- tetragonal Al2Zn2Y (I4/mmm, #139): DFT-HSE06 wavenumber of the lowest-lying optical phonon at the Brillouin zone centre (negative if imaginary) 102.1 1/cm
- hexagonal dimanganese boride (P6222, #180): DFT-r2SCAN density 7.29 g/cm^3, energy relative to competing phases 37 meV atom⁻¹, E_coh 4.49 eV/atom, total density of states (TDOS) at EF 0.24 per eV per atom; vs measured: Mn2B (tetragonal, I4/mcm): density = 7.2 g/cm³ (298 K)
- rhombohedral InZnPS (R3m, #160): DFT-r2SCAN high-frequency relative permittivity 7.30, ε_ion 3.80, n 2.70, Δn 0.056, normal-incidence reflectivity from ε∞ 0.211, αel 14.8 Å³ per formula unit
- RhCu2Zn3 (Cmmm): DFT-r2SCAN spectral reflectance R(λ) at 450 nm 50 %, spectral reflectance R(λ) at 550 nm 61 %, spectral reflectance R(λ) at 633 nm 69 %, spectral reflectance R(λ) at 650 nm 70 %
- Ba2Pd3CuGe4 (P-4m2): DFT-r2SCAN electron occupation of the 5p subshell per barium atom 6.0, occupied Ba 5p band centre relative to EF -13.18 eV, electron occupation of the 4d subshell per palladium atom 9.3, occupied Pd 4d band centre relative to EF -3.34 eV, electron occupation of the 3d subshell per copper atom 9.7, occupied Cu 3d band centre relative to EF -3.07 eV
- PdAuSn (I4mm), (110) surface, 12.5 Å film: OFR2 E_vac − EF 4.59 eV
- tetragonal SnGa3Zn4Ba2 (P-4m2, #115): DFT-r2SCAN ΔEf -0.39 eV/atom
- monoclinic Al5Ga12Zn2 (C2/m, #12): DFT-r2SCAN electron occupation of the 3d subshell per zinc atom 9.9, occupied Zn 3d band centre relative to EF -7.83 eV, electron occupation of the 4s subshell per gallium atom 1.2, occupied Ga 4s band centre relative to EF -5.68 eV, electron occupation of the 4p subshell per gallium atom 2.0, occupied Ga 4p band centre relative to EF -4.13 eV
- C13H10BrN5O8 (P1): DFT-HSE06 calculated E_gap 2.81 eV
- rhombohedral Bi8Se9 (R-3m, #166), manganese dissolved at low concentration: r2SCAN+rVV10 (remark: it replaces Bi) solution energy E_sol at solute saturation 0.19 eV, misfit volume ΔV -16.6 Å³ per solute atom, μ_solute 4.4 μ_B
- HfO2 (Pca21), Al on Hf's site next to La on Hf's site: DFT-r2SCAN (remark: the host may rearrange around Al_Hf–La_Hf(+1); the host may rearrange around La_Hf(+1)) pairing energy for (Al_Hf-La_Hf)[+1] formed from Al_Hf[0] + La_Hf[+1] (positive means attraction) 0.99 eV
- monoclinic ordered GeSe0.5S0.5 (P21/m, #11): DFT-r2SCAN volume 23.2 Å³ per atom
- monoclinic AuBiSr2O6 (C2/m, #12): DFT-HSE06 high-frequency relative permittivity 4.55, n 2.13, Δn 0.237, normal-incidence reflectivity from ε∞ 0.131, αel 19.6 Å³ per formula unit
- MgZnK2F6 (Fm-3m), on the lattice of MgZnTl2F6: DFT-PBEsol (remark: without LO-TO splitting) highest phonon wavenumber at q = 0 (without LO–TO splitting) 470 1/cm
- Mg3WON3 (Pm-3m): DFT-r2SCAN net spin moment 0.00 μ_B/atom
- hexagonal gadolinium scandium oxide(11-20) slab (P63/mmc, #194), GdScO3 termination above GdScO3: DFT-r2SCAN energy of filled surface states above the top of the valence band 0.17 eV, mean in-plane tensile surface stress 0.7 N/m